When IrSb2 (P21/c) is calculated with r²SCAN, the net magnetization is 0.0 μB per atom. When O₄SrW (C2/c, #15) is calculated with HSE, the theoretical largest energy gap near the Fermi level is 5.950 eV and the theoretical ε(lowest unoccupied) − ε(highest occupied) is 5.950 eV.